LiCaRu2P2 in #99; r²SCAN; net spin moment: 0.0 μB per atom
YAu2Sn in Fm-3m, no spin; r²SCAN; calculated density: 11.66 g/cm3; E_coh per atom: 4.26 eV/atom; D(EF): 0.309 per eV per atom
MgTiN2 in #227; r²SCAN; cell volume per atom: 10 Å³/atom
ordered Al0.75In0.25P in #215; PET-OMAD-S (machine-learned potential); formation enthalpy: -0.5 eV/atom